DFT results

crystal, symmetry, system, theory, remark, result
rhombohedral Ca2NBr (calcium nitride bromide), R-3m, hole-type charge carriers, r2SCAN with spin–orbit coupling, "The holes are so heavy that they may hop rather than move in bands, which the calculation assumes", Seebeck coefficient at 300 K (doping 1e+18 per cm³) 846 μV/K; Seebeck coefficient at 300 K (doping 1e+19 per cm³) 647 μV/K; Seebeck coefficient at 300 K (doping 1e+20 per cm³) 449 μV/K; Seebeck coefficient at 300 K (doping 1e+21 per cm³) 252 μV/K
rhombohedral Ca2NCl (calcium nitride chloride), R-3m, electron transport, HSE06 with spin–orbit coupling, -, Seebeck coefficient at 300 K (doping 1e+18 per cm³) -530 μV/K; Seebeck coefficient at 300 K (doping 1e+19 per cm³) -334 μV/K; Seebeck coefficient at 300 K (doping 1e+20 per cm³) -152 μV/K; Seebeck coefficient at 300 K (doping 1e+21 per cm³) -41 μV/K
M'-terbium tantalate, -, hole-type charge carriers, r2SCAN with spin–orbit coupling, -, Seebeck coefficient at 300 K (doping 1e+18 per cm³) 600 μV/K; Seebeck coefficient at 300 K (doping 1e+19 per cm³) 403 μV/K; Seebeck coefficient at 300 K (doping 1e+20 per cm³) 216 μV/K; Seebeck coefficient at 300 K (doping 1e+21 per cm³) 81 μV/K
BaIn2As2, P2/m, electrons, r2SCAN with spin–orbit coupling, "The undoped crystal's own electrons and holes change the coefficient by 10 μV/K or more up to 10¹⁸ per cm³ at 900 K, and the second set's often at heavier doping and lower temperature too. Those values hang on the gap, and on giving electrons and holes the same relaxation time. r2SCAN usually makes a gap too narrow. HSE06 gives these bands a gap of 0.67 eV", Seebeck coefficient at 300 K (doping 1e+18 per cm³) -240 μV/K; Seebeck coefficient at 300 K (doping 1e+19 per cm³) -91 μV/K; Seebeck coefficient at 300 K (doping 1e+20 per cm³) -41 μV/K
rhombohedral O9Sr3W2, R-3c, hole-type charge carriers, r2SCAN with spin–orbit coupling, -, Seebeck coefficient at 300 K (doping 1e+18 per cm³) 636 μV/K; Seebeck coefficient at 300 K (doping 1e+19 per cm³) 438 μV/K; Seebeck coefficient at 300 K (doping 1e+20 per cm³) 246 μV/K; Seebeck coefficient at 300 K (doping 1e+21 per cm³) 74 μV/K
monoclinic AsMgS3, C2/m, hole-type charge carriers, HSE06 with spin–orbit coupling, -, Seebeck coefficient at 300 K (doping 1e+18 per cm³) 721 μV/K; Seebeck coefficient at 300 K (doping 1e+19 per cm³) 522 μV/K; Seebeck coefficient at 300 K (doping 1e+20 per cm³) 326 μV/K; Seebeck coefficient at 300 K (doping 1e+21 per cm³) 140 μV/K
monoclinic FLuO3Se, P21/m, electron transport, HSE06 with spin–orbit coupling, -, Seebeck coefficient at 300 K (doping 1e+18 per cm³) -566 μV/K; Seebeck coefficient at 300 K (doping 1e+19 per cm³) -369 μV/K; Seebeck coefficient at 300 K (doping 1e+20 per cm³) -182 μV/K; Seebeck coefficient at 300 K (doping 1e+21 per cm³) -54 μV/K
Na2MgPb, P63/mmc, electrons, r2SCAN with spin–orbit coupling, "The undoped crystal's own electrons and holes change the coefficient by 10 μV/K or more up to 10²⁰ per cm³ at 300 K, up to 10²⁰ at 600 K and up to 10²⁰ at 900 K, and the second set's often at heavier doping and lower temperature too. Those values, of which some even have their sign reversed, hang on the overlap, and on giving electrons and holes the same relaxation time. r2SCAN can close a real gap. HSE06 gives these bands no gap", Seebeck coefficient at 300 K (doping 1e+18 per cm³) 1 μV/K; Seebeck coefficient at 300 K (doping 1e+19 per cm³) 1 μV/K; Seebeck coefficient at 300 K (doping 1e+21 per cm³) -35 μV/K
trigonal BaO6SnTe, P-31c, electron transport, HSE06 with spin–orbit coupling, -, Seebeck coefficient at 300 K (doping 1e+18 per cm³) -388 μV/K; Seebeck coefficient at 300 K (doping 1e+19 per cm³) -199 μV/K; Seebeck coefficient at 300 K (doping 1e+20 per cm³) -66 μV/K
tetragonal As2OSr4, I4/mmm, hole-type charge carriers, HSE06 with spin–orbit coupling, -, Seebeck coefficient at 300 K (doping 1e+18 per cm³) 533 μV/K; Seebeck coefficient at 300 K (doping 1e+19 per cm³) 336 μV/K; Seebeck coefficient at 300 K (doping 1e+20 per cm³) 151 μV/K; Seebeck coefficient at 300 K (doping 1e+21 per cm³) 44 μV/K
kappa-aluminum trifluoride, -, hole-type charge carriers, r2SCAN with spin–orbit coupling, -, Seebeck coefficient at 300 K (doping 1e+18 per cm³) 757 μV/K; Seebeck coefficient at 300 K (doping 1e+19 per cm³) 559 μV/K; Seebeck coefficient at 300 K (doping 1e+20 per cm³) 361 μV/K; Seebeck coefficient at 300 K (doping 1e+21 per cm³) 167 μV/K
monoclinic CaO10S3, P21/c, electron transport, HSE06 with spin–orbit coupling, -, Seebeck coefficient at 300 K (doping 1e+18 per cm³) -470 μV/K; Seebeck coefficient at 300 K (doping 1e+19 per cm³) -275 μV/K; Seebeck coefficient at 300 K (doping 1e+20 per cm³) -106 μV/K; Seebeck coefficient at 300 K (doping 1e+21 per cm³) 7 μV/K
tetragonal AgAlS4Zn2, I-42m, hole-type charge carriers, r2SCAN with spin–orbit coupling, -, Seebeck coefficient at 300 K (doping 1e+18 per cm³) 669 μV/K; Seebeck coefficient at 300 K (doping 1e+19 per cm³) 473 μV/K; Seebeck coefficient at 300 K (doping 1e+20 per cm³) 292 μV/K; Seebeck coefficient at 300 K (doping 1e+21 per cm³) 146 μV/K
orthorhombic TeO3 (tellurium trioxide), Pnna, hole-type charge carriers, HSE06 with spin–orbit coupling, -, Seebeck coefficient at 300 K (doping 1e+18 per cm³) 652 μV/K; Seebeck coefficient at 300 K (doping 1e+19 per cm³) 454 μV/K; Seebeck coefficient at 300 K (doping 1e+20 per cm³) 261 μV/K; Seebeck coefficient at 300 K (doping 1e+21 per cm³) 105 μV/K
InPSeS3, P1, electrons, r2SCAN with spin–orbit coupling, -, Seebeck coefficient at 300 K (doping 1e+18 per cm³) -528 μV/K; Seebeck coefficient at 300 K (doping 1e+19 per cm³) -332 μV/K; Seebeck coefficient at 300 K (doping 1e+20 per cm³) -158 μV/K; Seebeck coefficient at 300 K (doping 1e+21 per cm³) -65 μV/K
hexagonal WTe2 (tungsten telluride), P-6m2, electron transport, r2SCAN with spin–orbit coupling, "The undoped crystal's own electrons and holes change the coefficient by 10 μV/K or more up to 10¹⁹ per cm³ at 900 K, and the second set's often at heavier doping and lower temperature too. Those values hang on the gap, and on giving electrons and holes the same relaxation time. r2SCAN usually makes a gap too narrow. HSE06 gives these bands a gap of 0.97 eV", Seebeck coefficient at 300 K (doping 1e+18 per cm³) -587 μV/K; Seebeck coefficient at 300 K (doping 1e+19 per cm³) -391 μV/K; Seebeck coefficient at 300 K (doping 1e+20 per cm³) -211 μV/K; Seebeck coefficient at 300 K (doping 1e+21 per cm³) -65 μV/K